Calculated properties

Cd3MgTe4 (P-43m, no. 215), point defect Vac_Cd; r2SCAN+rVV10 with HSE06 band edges (remark: further charges may be stable); unpaired electrons (charge +2): 0.00; unpaired electrons (charge -1): 1; unpaired electrons (charge -2): 0.00
BeCN2 (I-4m2, no. 119), point defect Sc_Be; r2SCAN with HSE06 band edges; unpaired electrons (charge +1): 0.00; unpaired electrons (charge 0): 1; unpaired electrons (charge -1): 0.00; unpaired electrons (charge -3): 0.00
NaNO (P21/c, no. 14), point defect C_O, on the 4e position, fractional coordinates 0.27, 0.55, 0.18; r2SCAN with HSE06 band edges; unpaired electrons (charge +2): 0.00; unpaired electrons (charge +1): 1; unpaired electrons (charge 0): 0.00; unpaired electrons (charge -1): 1
SnBa3TeS4 (Cmcm, no. 63), point defect Al_Sn; r2SCAN+rVV10 with HSE06 band edges (remark: further charges may be stable); unpaired electrons (charge 0): 1; unpaired electrons (charge -1): 0.00
wurtzite GaN (P63mc), Mo on Ga's site; r2SCAN with HSE06 band edges (remark: further charges may be stable); unpaired electrons (charge +3): 0.00; unpaired electrons (charge +2): 1; unpaired electrons (charge +1): 2
1T-titanium disulfide, point defect Nb_Ti; r2SCAN+rVV10 with HSE06 band edges; unpaired electrons (charge +1): 0.00; unpaired electrons (charge 0): 1